Computed values

Mo$_3$Si$_4$As$_4$Se$_2$S$_6$ [Cm, #8]
functional: r2SCAN meta-GGA
cell volume V: 802.6 Å³
number of atoms in the cell: 38
volume per atom: 21.12 Å³